Simulation summary

Within r2SCAN, Ag5La4Sr (space group P4/mmm) is found to have a N_4d(E_F) of Sr in states/(eV·Sr atom) of 0.62, a N_5d(E_F) of La in states/(eV·La atom) of 1.04, a N_4f(E_F) of La in states/(eV·La atom) of 0.12 and a N_4d(E_F) of Ag in states/(eV·Ag atom) of 0.061.
NbRaO3 (space group Pm-3m) was studied in r2SCAN, where its N_6d(E_F) of Ra in states/(eV·Ra atom) equals 0.035, its N_4d(E_F) of Nb in states/(eV·Nb atom) equals 1.06 and its N_2p(E_F) of O in states/(eV·O atom) equals 0.059.
Within r2SCAN, LaYMg2Ni8 (space group R3m) is found to have a N_5d(E_F) of La in states/(eV·La atom) of 0.23, a N_4f(E_F) of La in states/(eV·La atom) of 0.063, a N_4d(E_F) of Y in states/(eV·Y atom) of 0.26 and a N_3d(E_F) of Ni in states/(eV·Ni atom) of 0.66.
InCaP (space group P4/nmm) was studied in r²SCAN+rVV10, where its N_3d(E_F) of Ca in states/(eV·Ca atom) equals 0.077, its N_5s(E_F) of In in states/(eV·In atom) equals 0.061, its N_5p(E_F) of In in states/(eV·In atom) equals 0.21 and its N_3p(E_F) of P in states/(eV·P atom) equals 0.37.